Simulation summary

Formula & Symmetry & Method & Shortest contact between layers [Å] \\
\hline
Cl7SV3 & Cm & r²SCAN+U+rVV10 & 3.57 \\